First-principles data

formula, symmetry, case, method, result
cubic Ca2Ge, -, -1.5% equibiaxial strain in (001), PBEsol on HSE06 bands + spin-orbit coupling, "electron mobility at 300 K (mean over directions) 143.1 cm²/(V s); electron mobility at 300 K (in the strained plane, on average) 150.7 cm²/(V s); electron mobility at 300 K (normal to the strained plane) 127.7 cm²/(V s)"
CdZnSeTe, "Pmm2, #25", +1% equibiaxial strain in (001), PBEsol on HSE06 bands + spin-orbit coupling, "electron mobility at 300 K (mean over directions) 852.7 cm²/(V s); electron mobility at 300 K (in the strained plane, on average) 848.2 cm²/(V s); electron mobility at 300 K (normal to the strained plane) 861.6 cm²/(V s); hole mobility at 300 K (mean over directions) 115.3 cm²/(V s); hole mobility at 300 K (in the strained plane, on average) 135.3 cm²/(V s); hole mobility at 300 K (normal to the strained plane) 75.33 cm²/(V s)"